First-principles data

the Ca-Pt-Ga compound CaPtGa6 (space group P4/mmm, No. 123) was studied in DFT-PBEsol, where its unit cell volume (8 atoms) equals 150.8 Å³.

Within DFT-r2SCAN, Pa2W2O11 (protactinium tungsten oxide) (space group C2/m, No. 12) is found to have a volume of the conventional unit cell (Z = 2) of 586.5 Å³.

Pd5SiP (space group P4/mmm) was studied in DFT (LDA), where its cell volume V equals 97.82 Å³ and its number of atoms in the cell equals 7.

the Zr-Au compound ZrAu4 (space group I4/mmm, No. 139) was studied in HSEsol (remark: doubtful: a reported test of magnetic order or of stability may not show what is said of it), where its cell volume V (Z = 2) equals 178.3 Å³.